{"formula": "monoclinic CaAgHgCl5", "sg": "C2/c", "xc": "r²SCAN+rVV10", "4d orbital population per Ag atom (occupied states)": 9.9, "barycentre of the filled part of the Ag 4d band referenced to the valence band edge E_v [eV]": -1.58, "5d orbital population per Hg atom (occupied states)": 9.9, "barycentre of the filled part of the Hg 5d band referenced to the valence band edge E_v [eV]": -5.81, "3p orbital population per Cl atom (occupied states)": 5.7, "barycentre of the filled part of the Cl 3p band referenced to the valence band edge E_v [eV]": -2.18}
{"formula": "orthorhombic Fe2GaAl", "sg": "Pmmm", "xc": "r2SCAN meta-GGA", "3p orbital population per Al atom (occupied states)": 2.4, "mean energy of the filled aluminum 3p states measured from the Fermi level [eV]": -4.18}